Calculated properties

## BSe in P6₃/mmc, No. 194
RPA@r²SCAN results
energy per atom referenced to the R3m structure: 1267 meV/atom